First-principles data

Q: What does r2SCAN meta-GGA give for BiMo2O7 in P2/c?
A: The modulus of rigidity is 42 GPa and the Young's modulus of elasticity is 108 GPa.

Q: What does r2SCAN meta-GGA give for MgZrIn in P63/mmc?
A: The modulus of rigidity is 60.5 GPa, the Young's modulus of elasticity is 146 GPa, the negative ratio of transverse to axial strain is 0.21, the D_calc is 5.90 g cm⁻³, the bulk modulus under hydrostatic loading is 82.5 GPa and the universal anisotropy factor A_U is 0.07.

Task: estimate the r2SCAN meta-GGA result for Sc3Rh2IrSn3 in P-62m.
Answer: modulus of rigidity 43.6 GPa, Young's modulus of elasticity 118 GPa, negative ratio of transverse to axial strain 0.35, D_calc 8.68 g cm⁻³, bulk modulus under hydrostatic loading 123 GPa and universal anisotropy factor A_U 0.82

Task: estimate the r2SCAN meta-GGA result for niobium dioxyfluoride in Cc.
Answer: modulus of rigidity 42.9 GPa, Young's modulus of elasticity 79.2 GPa, negative ratio of transverse to axial strain -0.08, D_calc 4.03 g cm⁻³, bulk modulus under hydrostatic loading 16.3 GPa and universal anisotropy factor A_U 2.8
When NbO2F (Pm-3m) is measured, the density is 4 g/cm³ and the bulk modulus is 24.8 GPa.